Simulation summary

Within r2SCAN+U, orthorhombic Mn₁₁O₂₄Si (space group Cmmm) is found to have a unit cell volume of 655.9 Å³, a number of formula units Z of 2 and a volume per atom of 9.110 Å³.